| Formula | Space group | Functional | Result |
|---|---|---|---|
| In | P6_3/mmc | PET-OMat-S (machine-learned potential) | volume of the unit cell (4 atoms) 110.5 Å³ |
| BaCd2AgSi | I4mm | r2SCAN | volume of the unit cell (Z = 2) 247.9 Å³ |
| Ba2MgAl7 | P-4m2 | r2SCAN | volume of the unit cell (Z = 1) 243.7 Å³ |
| Ba2TiO4 | Pnma | r2SCANh | volume of the unit cell 427.3 Å³; number of formula units Z 4 |